dielectric-dependent PBE0 predicts that a Ti0.7Ga0.3O1.85/4H-SiC stack (remark: a learned potential made the glass) has a theoretical insulator gap of 5.020 eV.

dielectric-dependent PBE0 predicts that amorphous Sn0.7Zr0.3O2 on Si (remark: a learned potential made the glass; this method failed its lab check) has a theoretical insulator gap of 3.711 eV.

dielectric-dependent PBE0 gives a Mg2Y2O5/Ge stack (remark: a learned potential made the glass; this method failed its lab check) a theoretical insulator gap of 5.671 eV.

dielectric-dependent PBE0 predicts that a MgO0.86N0.1/GaN stack (remark: a learned potential made the glass) has a theoretical insulator gap of 4.184 eV.

dielectric-dependent PBE0 gives amorphous Zr0.9Al0.1O1.95 on GaN (remark: a learned potential made the glass) a theoretical insulator gap of 5.645 eV.

dielectric-dependent PBE0 gives a Tm0.7Al0.3O0.91N0.39/SiGe3 stack (remark: a learned potential made the glass; this method failed its lab check; 4f levels left out) a theoretical insulator gap of 4.201 eV.

dielectric-dependent PBE0 predicts that a Ti0.9Ba0.1O1.9/GaN stack (remark: a learned potential made the glass) has a theoretical insulator gap of 4.842 eV.

dielectric-dependent PBE0 gives a Ga0.8Nb0.2O1.7/monolayer MoS2 stack (remark: a learned potential made the glass; this method failed its lab check) a theoretical insulator gap of 5.406 eV.

dielectric-dependent PBE0 gives amorphous Ga0.9Al0.1O0.91N0.39 on Si (remark: a learned potential made the glass; this method failed its lab check) a theoretical insulator gap of 3.426 eV.